{"formula": "BiAlSe", "sg": "P21/m", "xc": "r²SCAN shifted to the HSE06 gap + spin-orbit coupling", "refractive index at 589 nm (at 47° from a)": 3.34, "refractive index at 589 nm (along b)": 3.80, "refractive index at 589 nm (at 31° from c)": 3.76}
{"formula": "Co2TeO3", "sg": "C2/c", "xc": "r²SCAN+U shifted to the HSE06 gap", "refractive index at 589 nm (at 17° from c)": 2.23, "refractive index at 589 nm (along b)": 2.55, "refractive index at 589 nm (at 15° from a)": 2.81}
{"formula": "Cs₂KNaTe₂", "sg": "Ibam", "xc": "r²SCAN+rVV10 shifted to the HSE06 gap", "refractive index at 589 nm (along a)": 2.14, "refractive index at 589 nm (along b)": 2.17, "refractive index at 589 nm (along c)": 2.14}
{"formula": "RbAuBr₂Cl₂", "sg": "C2/c", "xc": "r²SCAN+rVV10 shifted to the HSE06 gap", "refractive index at 589 nm (nearly perpendicular to the bc plane)": 2.23, "refractive index at 589 nm (at 8° from c)": 2.40, "refractive index at 589 nm (along b)": 2.70}
{"formula": "CsNpWO₆", "sg": "Imma", "xc": "r²SCAN shifted to the HSE06 gap", "refractive index at 589 nm (along a)": 2.34, "refractive index at 589 nm (along b)": 2.30, "refractive index at 589 nm (along c)": 2.42}
{"formula": "TlS₃Br", "sg": "P-1", "xc": "r²SCAN+rVV10 shifted to the HSE06 gap", "refractive index at 589 nm (at 34° from b)": 2.31, "refractive index at 589 nm (at 30° from c)": 2.34, "refractive index at 589 nm (along a)": 2.73}
{"formula": "Hf₃ZrO₈", "sg": "I-42m", "xc": "r²SCAN shifted to the HSE06 gap", "refractive index at 589 nm (across c)": 2.18, "refractive index at 589 nm (along c)": 2.08}
{"formula": "Cs₂OsF₆", "sg": "P-3m1", "xc": "r²SCAN shifted to the HSE06 gap", "refractive index at 589 nm (across c)": 1.60, "refractive index at 589 nm (along c)": 1.58}
{"formula": "Li₅AsS₄Br₂", "sg": "Amm2", "xc": "r²SCAN shifted to the HSE06 gap", "refractive index at 589 nm (along a)": 2.05, "refractive index at 589 nm (along b)": 2.09, "refractive index at 589 nm (along c)": 2.12}
{"formula": "Cs2Np2O7", "sg": "C2/m", "xc": "r²SCAN shifted to the HSE06 gap", "refractive index at 589 nm (along b)": 1.87, "refractive index at 589 nm (perpendicular to the ab plane)": 1.97, "refractive index at 589 nm (along a)": 2.02}
{"formula": "Cs₂BeO₂", "sg": "C2/m", "xc": "r²SCAN shifted to the HSE06 gap", "refractive index at 589 nm (at 15° from c)": 1.71, "refractive index at 589 nm (along b)": 1.72, "refractive index at 589 nm (at 59° from a)": 1.81}
{"formula": "RbNaNpCl5", "sg": "C2/c", "xc": "r²SCAN+rVV10 shifted to the HSE06 gap", "refractive index at 589 nm (at 29° from c)": 1.62, "refractive index at 589 nm (along b)": 1.63, "refractive index at 589 nm (at 11° from a)": 1.64}
{"formula": "Li2Ba3V2O7Cl4", "sg": "C2/m", "xc": "r²SCAN shifted to the HSE06 gap", "refractive index at 589 nm (at 34° from a)": 1.83, "refractive index at 589 nm (along b)": 1.88, "refractive index at 589 nm (at 34° from c)": 1.92}
{"formula": "RbTl₂TmI₆", "sg": "R3", "xc": "r²SCAN+rVV10 shifted to the HSE06 gap", "refractive index at 589 nm (across c)": 2.15, "refractive index at 589 nm (along c)": 2.09}
{"formula": "V₃O₄F₂", "sg": "Pc", "xc": "r²SCAN+U shifted to the HSE06 gap", "refractive index at 589 nm (at 21° from a)": 3.27, "refractive index at 589 nm (at 47° from c)": 3.37, "refractive index at 589 nm (along b)": 3.56}
{"formula": "ScNbO₄", "sg": "Cmmm", "xc": "r²SCAN shifted to the HSE06 gap", "refractive index at 589 nm (along a)": 2.39, "refractive index at 589 nm (along b)": 2.08, "refractive index at 589 nm (along c)": 2.35}
{"formula": "KNa₂MgH₅", "sg": "Immm", "xc": "r²SCAN shifted to the HSE06 gap", "refractive index at 589 nm (along a)": 1.74, "refractive index at 589 nm (along b)": 1.73, "refractive index at 589 nm (along c)": 1.74}
{"formula": "La3NpO7", "sg": "P-1", "xc": "r²SCAN shifted to the HSE06 gap", "refractive index at 589 nm (nearly perpendicular to the ab plane)": 1.99, "refractive index at 589 nm (at 40° from b)": 2.02, "refractive index at 589 nm (at 31° from a)": 2.05}
{"formula": "Na₅LiNi₂(CO₃)₂(PO₄)₂", "sg": "Pm", "xc": "r²SCAN+U shifted to the HSE06 gap", "refractive index at 589 nm (along b)": 1.56, "refractive index at 589 nm (at 13° from a)": 1.61, "refractive index at 589 nm (at 10° from c)": 1.65}
{"formula": "K₂Ag₂TiS₄", "sg": "P4₂/mcm", "xc": "r²SCAN+rVV10 shifted to the HSE06 gap", "refractive index at 589 nm (across c)": 2.41, "refractive index at 589 nm (along c)": 2.36}
{"formula": "Ac₄NiAl₃O₁₂", "sg": "I4/mmm", "xc": "r²SCAN+U shifted to the HSE06 gap", "refractive index at 589 nm (across c)": 2.72, "refractive index at 589 nm (along c)": 2.33}
{"formula": "Na2CdGeS4", "sg": "I-4", "xc": "r²SCAN+rVV10 shifted to the HSE06 gap", "refractive index at 589 nm (across c)": 2.21, "refractive index at 589 nm (along c)": 2.15}
{"formula": "Pb₂SnS₄", "sg": "Cmmm", "xc": "r²SCAN shifted to the HSE06 gap + spin-orbit coupling", "refractive index at 589 nm (along a)": 3.72, "refractive index at 589 nm (along b)": 3.52, "refractive index at 589 nm (along c)": 3.41}
{"formula": "C3H5Cl3MnN2", "sg": "C2/c", "xc": "r²SCAN+rVV10 shifted to the HSE06 gap", "refractive index at 589 nm (along b)": 1.69, "refractive index at 589 nm (along c)": 1.76, "refractive index at 589 nm (perpendicular to the bc plane)": 1.79}